At the PET-MAD-S 1.6 (machine-learned potential) level, Mo2Ge in I4/mcm shows a unit cell volume of 182.4 Å³, a number of atoms in the cell of 12 and a volume per atom of 15.20 Å³.
According to DFT (r2SCAN), Rh3IrBiSb3 in Pm has a unit cell volume (8 atoms) of 153.8 Å³.
According to DFT (r2SCAN), SiGe3C4 in Cm has a unit cell volume (32 atoms) of 367.9 Å³.
According to DFT (r2SCAN), monoclinic SnRuCe in C2/m has a unit cell volume of 274.6 Å³, a number of atoms in the cell of 12 and a volume per atom of 22.88 Å³.